Simulation summary

Pt-Ag-Zn compound Pt$_{2}$Ag$_{2}$Zn (I4/mmm, tetragonal); r2SCAN meta-GGA; unit cell volume: 155.4 Å³; number of atoms in the cell: 10